RuCoNiGe6 [P3m1]; PET-MAD-S 1.6 (machine-learned potential); unit cell volume: 139.0 Å³; number of atoms in the cell: 9
Ti<sub>2</sub>Ni [I4/mcm]; r2SCAN; unit cell volume: 176.3 Å³; number of formula units Z: 4
Ho<sub>3</sub>Pt<sub>2</sub>Al<sub>4</sub> [P-62m]; PBEsol; unit cell volume (Z = 1): 175.7 Å³
CsInCl4 [P42/nmc]; PBEsol; unit cell volume: 451.7 Å³; number of formula units Z: 2; volume per atom: 37.64 Å³